First-principles data

Q: What does HSE12 give for a (11-20) slab of ordered MgSe0.5Te0.5 (space group R3m) (film thickness 6.6 Å)?
A: The surface electron affinity χ is 2.93 eV.

Task: estimate the r²SCAN+rVV10 result for hexagonal barium bromide (space group P-62m).
Answer: Pugh's ductility index (B/G) 2.30, speed of longitudinal sound waves 3.27 km/s, shear-wave speed cs 1.72 km/s, average sound velocity 1.92 km/s, Debye temperature θD 178 K and amorphous limit of the lattice thermal conductivity 0.36 W/(m K)

Q: What does r²SCAN + spin-orbit coupling give for electrons in VOF3 (space group P21/c) (remark: The electrons are so heavy that they may hop rather than move in bands, which the calculation assumes)?
A: The Seebeck coefficient (1e+18 cm⁻³ doping, 900 K) is -849 μV K⁻¹, the Seebeck coefficient (1e+19 cm⁻³ doping, 900 K) is -651 μV K⁻¹, the Seebeck coefficient (1e+20 cm⁻³ doping, 900 K) is -452 μV K⁻¹ and the Seebeck coefficient (1e+21 cm⁻³ doping, 900 K) is -251 μV K⁻¹.

Q: What does r2SCAN give for Ni5InTe (space group P4/mmm)?
A: The hyperbolic window width is 0.00 eV and the mean interband ε″ (800–2500 nm) is 58.